compound, symmetry, functional, result
NbLuO4, "P2_1, no. 4", MACE-MPA-0 (machine-learned potential), volume of the unit cell 144.1 Å³; number of atoms in the cell 12
NaAgSc2Se4, P4/mmm, DFT (PBE), conventional cell volume (Z = 1) 173.9 Å³